Simulation summary

When the Ba2O7Sr2(120) surface [P4/m, no. 83] is calculated with band alignment in G0W0 (on r2SCAN's bands) (remark: a learned potential puts a cut that couldn't be used 0.07 J/m² lower; the crystal distorts in a learned potential), the surface ionisation energy by G0W0 at the most stable face is 4.91 eV and the surface electron affinity by G0W0 is -0.18 eV.